Computed values

tetragonal CaSiN2 [I-42d] by GGA-PBEsol => unit cell volume 190.2 Å³, number of formula units Z 4
trirutile CoTa2O6 by r²SCAN+D4 => unit cell volume (Z = 2) 204.5 Å³
tetragonal Mg4As2O [I4/mmm] by MACE-MPA-0 (machine-learned potential) => unit cell volume 234.4 Å³, number of formula units Z 2
triclinic Na2InAlSe3S [P1] by PET-OMAD-S (machine-learned potential) => unit cell volume 214.2 Å³, number of atoms in the cell 8
monoclinic aluminum tungsten nitride Al2WN4 [P21/c] by r²SCAN => unit cell volume 366.5 Å³, number of formula units Z 4, volume per atom 13.09 Å³
chalcopyrite CdGeAs2 by GGA-PBEsol => unit cell volume (Z = 4) 399.8 Å³
Sc2InS [R3m] by MACE-MPA-0 (machine-learned potential) => unit cell volume (hexagonal axes) 253.6 Å³, number of formula units Z 3
trigonal lithium yttrium molybdenum oxide LiYMo3O8 [P3m1] by r²SCAN+U => unit cell volume (13 atoms) 150.0 Å³
trigonal copper magnesium zirconium oxide Cu2MgZrO4 [P-3m1] by r²SCANh => unit cell volume (Z = 1) 104.0 Å³
tetragonal K2Bi2O2SSe [P4mm] by BEEF-vdW => unit cell volume 181.0 Å³, number of formula units Z 1
tetragonal Ba-Sc-Bi compound BaScBi [I4/mmm] by r²SCAN+rVV10 => unit cell volume 409.9 Å³, number of atoms in the cell 12, volume per atom 34.16 Å³
monoclinic Ag2HgSnSTe3 [Cc] by HISS => unit cell volume (Z = 4) 995.9 Å³
orthorhombic hafnium oxide HfO2 [Pbca] by PET-MAD-S 1.6 (machine-learned potential) => unit cell volume (24 atoms) 277.6 Å³
TmNi2Si2 [I4/mmm] by r²SCAN => unit cell volume (10 atoms) 144.1 Å³
monoclinic SnGeSi2O8 [C2] by MACE-MPA-0 (machine-learned potential) => unit cell volume 402.2 Å³, number of formula units Z 2, volume per atom 16.76 Å³
ScHCl [R-3m] by vdW-DF3-opt2 => unit cell volume (hexagonal axes) 272.2 Å³, number of atoms in the cell 18
tetragonal Rb2Na2SeTe [P4mm] by GGA-PBEsol => unit cell volume (6 atoms) 200.2 Å³
monoclinic chromium bromide CrBr2 [C2/m] by LDA => unit cell volume 144.6 Å³, number of formula units Z 2, volume per atom 24.11 Å³
36H-SiC [P3m1] by PET-OMAD-S (machine-learned potential) => unit cell volume (Z = 36) 745.2 Å³
monoclinic Pt4GeSi3 [Cm] by GGA-PBEsol => unit cell volume 488.6 Å³, number of formula units Z 4
monoclinic C4H9N [P21/c] by rVV10 => unit cell volume 418.8 Å³, number of formula units Z 4, volume per atom 7.479 Å³
cubic Mg-La-Ag compound Mg2LaAg [F-43m] by PET-OMAD-S (machine-learned potential) => unit cell volume 390.0 Å³, number of formula units Z 4
monoclinic Ca-Pt-Ga compound Ca2Pt2Ga [C2/c] by r²SCAN => unit cell volume (Z = 4) 422.0 Å³
Y4ScTe5 [I4/mmm] by r²SCAN+rVV10 => unit cell volume 564.2 Å³, number of atoms in the cell 20
orthorhombic Cr-Co compound CrCo2 [Cmcm] by PET-OMat-S (machine-learned potential) => unit cell volume (12 atoms) 127.6 Å³
monoclinic In2AlPAs2 [Cm] by LDA => unit cell volume 297.3 Å³, number of atoms in the cell 12
SnSi7 [Pm] by AM05 => unit cell volume (8 atoms) 173.1 Å³, volume per atom 21.63 Å³
trigonal BiNiTeO6 [P-31c] by r²SCAN+U => unit cell volume 225.4 Å³, number of atoms in the cell 18
MnP-type NiSi by LDA => unit cell volume (Z = 4) 92.75 Å³, volume per atom 11.59 Å³
Ti2BeSi [Amm2] by r²SCAN => unit cell volume (Z = 2) 111.6 Å³, volume per atom 13.95 Å³
tetragonal InAl4N2As3 [I-4m2] by GGA-PBEsol => unit cell volume 351.5 Å³, number of formula units Z 2
Cd2SeTe [R-3m] by PET-OMat-S (machine-learned potential) => unit cell volume (hexagonal axes) 315.2 Å³, number of atoms in the cell 12